## CaCoRuO<sub>6</sub> in P312
r2SCAN+U results
K<sub>0</sub>: 114 GPa